Task: estimate the r2SCAN+rVV10 result for Sr3BiTe4 in I4/mmm.
Answer: energy above hull 78 meV/atom, cohesive energy 3.81 eV/atom, states at Fermi level 0.10 per eV per atom, unenhanced Sommerfeld coefficient 1.92 mJ/(mol K²), density 5.62 g/cm³ and formation energy with spin-orbit coupling -1.522 eV/atom

Q: What does r²SCAN give for Ba3AgSn3 in C2/m?
A: The energy above hull is 22 meV/atom, the cohesive energy is 3.39 eV/atom, the states at Fermi level is 0.40 per eV per atom, the unenhanced Sommerfeld coefficient is 6.51 mJ/(mol K²), the density is 5.70 g/cm³ and the formation energy with spin-orbit coupling is -0.714 eV/atom.

Task: estimate the r²SCAN result for BaCaPt10 in Pmmm.
Answer: energy above hull 5 meV/atom, cohesive energy 5.65 eV/atom, states at Fermi level 0.54 per eV per atom, unenhanced Sommerfeld coefficient 15.4 mJ/(mol K²), density 15.69 g/cm³ and formation energy with spin-orbit coupling -0.545 eV/atom

Task: estimate the r²SCAN result for Ta2NbMo in P4/mmm.
Answer: energy above hull 43 meV/atom, cohesive energy 7.07 eV/atom, states at Fermi level 1.12 per eV per atom, unenhanced Sommerfeld coefficient 10.52 mJ/(mol K²), density 13.22 g/cm³ and formation energy with spin-orbit coupling -0.080 eV/atom